Computed values

| Compound | Space group | Case | Theory | Result |
|---|---|---|---|---|
| tetragonal SrMoO4 | - | - | r²SCAN+U | share of the heat-carrying phonons' scattering that is by four-phonon collisions at 300 K by the Boltzmann equation in r2SCAN+U 7.4 % |
| rhombohedral Mg4VO5 | R-3m, #166 | temperature: 300 | r²SCAN+U | share of the heat-carrying phonons' scattering that is by four-phonon collisions at 300 K by the Boltzmann equation in r2SCAN+U 8.1 %; free path beyond which half of the heat is carried at 300 K by the Boltzmann equation in r2SCAN+U 22.7 nm; rise in the lattice thermal conductivity in r2SCAN+U at 300 K with one isotope of each element 9.4 % |